- AlIn2Si3C3N3 (P31m, trigonal): HSE06 unit-cell volume 140.8 Å³, number of formula units Z 1
- PtFe (Pmma, orthorhombic): PET-OMat-S (machine-learned potential) conventional cell volume (4 atoms) 51.72 Å³
- ordered Hf0.5Ti2.5Fe2Ni (I4/mmm, tetragonal): PET-OMat-S (machine-learned potential) conventional cell volume (24 atoms) 326.0 Å³
- ZnAg3 (Pm-3m, cubic): rVV10 cell volume V (Z = 1) 69.66 Å³